When In₃O₆Y in R3 is calculated with PET-OMat-S (machine-learned potential), the cell volume (hexagonal axes) is 409.9 Å³ and the number of atoms in the cell is 30.
We ran r2SCAN meta-GGA on O₁₃Pb₄RhSb₃ in R3m and found that its unit cell volume (hexagonal axes, 63 atoms) is 871.9 Å³.
We ran r2SCAN+rVV10 on AlInS₂ in P2₁/c and found that its cell volume V is 405.0 Å³ and its number of formula units Z is 4.
We ran MACE-MPA-0 (machine-learned potential) on Bi₆La₂LuY₃ in C2/m and found that its unit-cell volume is 798.1 Å³ and its number of formula units Z is 2.
When AsBaRh in P2₁3 is calculated with r2SCAN+rVV10, the cell volume V (Z = 4) is 295.2 Å³.
When alpha-PbO2-type titania is calculated with Buckingham (force field), the unit cell volume (Z = 4) is 120.1 Å³.
We ran PBEsol+D4 on InBr₂ (indium dibromide) in C2/m and found that its unit cell volume is 402.6 Å³ and its number of atoms in the cell is 12.
We ran vdW-DF-cx on Hf₂N (dihafnium nitride) in Pnnm and found that its volume of the unit cell (6 atoms) is 91.07 Å³.
We ran r2SCAN+rVV10 on wurtzite magnesium telluride in P6₃mc and found that its conventional cell volume is 133.7 Å³ and its number of formula units Z is 2.
When Bi2Se in I41/amd is calculated with DFT (PBEsol), the cell volume V (12 atoms) is 375.6 Å³ and the volume per atom is 31.30 Å³.
We ran r2SCAN+rVV10 on BiO₄Zr in P1̄ and found that its unit-cell volume (24 atoms) is 312.7 Å³ and its volume per atom is 13.03 Å³.
We ran vdW-DF-cx on Mg3La in P63/mmc and found that its unit cell volume (Z = 2) is 215.8 Å³.
We ran AM05 on Mg₂SiO₄ (magnesium orthosilicate) in Fd3̄m and found that its unit-cell volume (Z = 8) is 532.2 Å³ and its volume per atom is 9.504 Å³.
We ran rVV10 on PSe2S3F in P1 and found that its cell volume V is 170.9 Å³, its number of atoms in the cell is 7 and its volume per atom is 24.41 Å³.
When kesterite Ag₂S₄SiZn is calculated with HSE06 hybrid DFT, the cell volume V is 336.4 Å³ and the number of atoms in the cell is 16.
When Ni3GeS5 in P-3m1 is calculated with r2SCAN+rVV10, the unit-cell volume (Z = 8) is 1175 Å³.
When GaNi₂Sc₂ in C2/c is calculated with r2SCAN meta-GGA, the unit-cell volume is 315.4 Å³ and the number of atoms in the cell is 20.
When AlSb (aluminum antimonide) in R3̄m is calculated with optB88-vdW, the conventional cell volume (hexagonal axes) is 315.2 Å³ and the number of atoms in the cell is 12.
We ran DFT (PBE) on GePd₂Si in Pmma and found that its unit cell volume is 122.5 Å³ and its number of atoms in the cell is 8.
We ran r2SCAN+rVV10 on AlC₂Ca in P3̄1m and found that its cell volume is 314.6 Å³ and its number of atoms in the cell is 24.
When HfTi3Se8 in Cm is calculated with DFT (PBEsol), the cell volume is 543.6 Å³, the number of formula units Z is 2 and the volume per atom is 22.65 Å³.
When B₂O₆RhY in R32 is calculated with r2SCAN meta-GGA, the unit cell volume (hexagonal axes, Z = 6) is 623.4 Å³ and the volume per atom is 10.39 Å³.
When LiCN (lithium cyanide) in Pnma is calculated with r2SCAN+rVV10, the unit cell volume (Z = 4) is 186.2 Å³.
We ran r2SCAN+U on IrMnO₆Sr in P312 and found that its volume of the conventional unit cell is 119.9 Å³ and its number of formula units Z is 1.
When AlMnRu in P4/nmm is calculated with PET-OMat-S (machine-learned potential), the volume of the unit cell is 75.67 Å³ and the number of formula units Z is 2.
When CuNb₃ in Pm3̄n is calculated with PET-MAD-S 1.6 (machine-learned potential), the cell volume (Z = 2) is 133.1 Å³.
We ran SevenNet-l3i5 (machine-learned potential) on TaNb5Fe7 in R3m and found that its volume of the unit cell (hexagonal axes) is 554.6 Å³ and its number of atoms in the cell is 39.
When Cd5Se2Te3 in Imm2 is calculated with DFT (PBEsol), the unit cell volume is 632.4 Å³ and the number of formula units Z is 2.
We ran rVV10 on KTaO3 in Pm-3m and found that its conventional cell volume is 65.16 Å³ and its number of atoms in the cell is 5.
We ran PET-MAD-S 1.6 (machine-learned potential) on alpha-quartz silicon dioxide and found that its conventional cell volume (Z = 3) is 113.8 Å³ and its volume per atom is 12.65 Å³.
We ran DFT (PBEsol) on Cl₅LiPb₂ in P1 and found that its volume of the unit cell (8 atoms) is 229.8 Å³ and its volume per atom is 28.73 Å³.
When B₃N₄Sc in Cm is calculated with PET-OMat-S (machine-learned potential), the unit cell volume is 138.4 Å³ and the number of atoms in the cell is 16.